Calculated properties

With r²SCAN, we obtain for Au₃Ga₂Y₂ (C2/m) a number of electrons in occupied 4p states per Ga atom of 2.5 and a normalized first moment of the occupied Ga 4p projected density of states about EF of -2.99 eV.

Calculations on Rh6CuGa5 (Cmmm) with r²SCAN yield a ⟨ε2^inter⟩ (800–2500 nm) of 22.

With GGA-PBEsol, we obtain for Cu₃O₅Sr₂ (Cmmm) (+1.6% axial strain along [100] at fixed cross-section) an average DOS within approximately ±0.2 eV of the Fermi level of 0.323 states/eV per atom, an energy difference ΔE with respect to the unstrained lattice of 2.663 meV/atom and a tension-positive uniaxial stress of 4.054 GPa.

With GFN1-xTB (tight binding), we obtain for ordered Sn₀.₂₅Ge₀.₇₅ (R-3m) a lowest zone-center optical phonon frequency (negative if imaginary) of 30.54 cm^-1.

Calculations on Ta₄Ti₅V (P4/mmm) with MACE-MPA-0 (machine-learned potential) yield a volume per atom of 17.0 Å³ per atom.

Calculations on NpHI2 (Cm) with r2SCAN+rVV10 yield a formation energy of -1.22 eV atom⁻¹.

With HSE, we obtain for Cl₅CsFeK₂ (I4/mcm) a calculated electronic band gap of 3.67 eV.

With PBEsol+DMFT at 600 K with a fixed double counting, we obtain for LiCo2Ni5 (Fmm2) a magnetic-ion contribution to the states at the poorer edge of the DMFT gap (0 if there is no gap or a wide band sets it) of 0.00 % and an average long-lived magnetic moment of the Co atoms from DMFT of 1.00 μ_B.

Calculations on CdSeTe₂Zn₂ (P3m1) (+1.5% axial strain along [11-20] at fixed cross-section) with HSE yield a calculated electronic band gap of 0.99 eV.

Calculations on ZnS (110) (F-43m) on top of Ca₂GeO₄ (010) (Pnma) with r2SCAN+rVV10 yield an interfacial work of separation of 1.14 J/m², a shortest nearest-neighbour distance across the interface of 1.97 Å and an interface dipole barrier of 1.85 eV.

Calculations on FeLa₃MnS₇ (P6₃) with r²SCAN yield a maximum spin moment within an atomic sphere of 4.23 μ_B, an avg. spin splitting (VBM − 1 eV to VBM) of 0.020 eV, a mean spin-splitting energy over the first 1 eV of the unoccupied bands of 0.004 eV and an altermagnetic stabilisation energy, min E_other − min EAM of 11 meV per magnetic atom.

Calculations on beta-OPb (+2.4% equibiaxial strain in (100)) with MGGAC yield an electron effective mass of 0.34 m_e.